DFT results

Ta5Ge3 (space group I4/mcm)
functional: r²SCAN
electron phonon coupling lambda: 0.46
three lowest branches share of lambda: 10 %
superconducting temperature: 0.71 K
superconducting temperature anisotropic: 0.72 K
superconducting temperature by McMillan's formula: 0.79 K
superconducting temperature by Allen and Dynes formula: 0.81 K